Calculated properties

* ScIn3Bi2O4 (Amm2, no. 38): r²SCAN (remark: doubtful: the cell and its end members may not have kept one structure) mixing energy relative to Sc2BiO2 and In2BiO2 in the I4/mmm structure 4.972 meV/atom